First-principles data

Calculations on rutile-type RuO$_2$ (biaxially strained by +0.5% in the (110) plane) with MS-B86bl yield a density of states within about 0.2 eV of the Fermi level of 0.492 states/eV per atom, an energy relative to the unstrained cell of 0.876 meV/atom and a mean in-plane stress, positive in tension of 3.184 GPa.
With LDA, we obtain for SrPt$_2$SnAs (strontium platinum tin arsenide) (P2$_1$/m, #11) a density of states within about 0.2 eV of the Fermi level of 0.473 states/eV per atom.
With rSCAN, we obtain for ScCo3B (Pm-3m) a density of states within about 0.2 eV of the Fermi level of 0.419 states/eV per atom, a spin polarisation near the Fermi level of -55.72 % and a largest spin moment on one atom of 0.559 μB.
With BEEF-vdW, we obtain for the (11$\bar{2}$0) facet of intermetallic ScZr$_2$Rh$_4$Zn (R$\bar{3}$m, #166) (slab thickness = 11.2 Å) a density of states within about 0.2 eV of the Fermi level of 0.613 states/eV per atom.
With HSE06, we obtain for intermetallic TaCo$_5$Al$_4$ (P4/mmm, #123) (at 12 GPa) a density of states within about 0.2 eV of the Fermi level of 0.164 states/eV per atom.
With LDA, we obtain for Sc$_2$GeO$_4$ (R$\bar{3}$m, #166) a density of states within about 0.2 eV of the Fermi level of 0.334 states/eV per atom.
Calculations on the (110) facet of intermetallic Zr$_2$Ta$_2$Rh (I4/mmm, #139) (slab thickness = 7.0 Å) with HSE06 yield a density of states within about 0.2 eV of the Fermi level of 0.670 states/eV per atom.
Calculations on Sn$_3$Ge (tin germanide) (Fm$\bar{3}$m, #225) with HSE06 (remark: doubtful: the k-mesh, or the interpolation on it, may be too coarse) yield a density of states within about 0.2 eV of the Fermi level of 0.545 states/eV per atom and a mean Fermi velocity of 13.15 10⁵ m/s.
Calculations on intermetallic TiMo$_2$Ru$_3$ (P4/mmm, #123) (cell parameters taken from TiTa$_2$Ru$_3$) with PBEsol yield a density of states within about 0.2 eV of the Fermi level of 1.155 states/eV per atom.
With LDA, we obtain for intermetallic Sc$_3$Ni$_2$Cd (P4/mmm, #123) a density of states within about 0.2 eV of the Fermi level of 0.736 states/eV per atom.
With SCAN+rVV10, we obtain for intermetallic Pt$_2$Au (I4/mmm, #139) a density of states within about 0.2 eV of the Fermi level of 1.140 states/eV per atom and a mean Fermi velocity of 4.008 10⁵ m/s.
Calculations on CaGa$_2$Si$_2$ (calcium gallium silicide) (P$\bar{3}$m1, #164) (cell parameters taken from LaGa$_2$Si$_2$) with r2SCAN yield a density of states within about 0.2 eV of the Fermi level of 0.277 states/eV per atom, a Drude plasma energy (mean over directions) of 3.638 eV, a Drude plasma energy (in the basal plane) of 3.996 eV, a Drude plasma energy (along c) of 2.786 eV, a resistivity times mean free path, ρλ (mean over directions) of 25.13 10⁻¹⁶ Ω m² and a resistivity times mean free path, ρλ (in the basal plane) of 21.09 10⁻¹⁶ Ω m².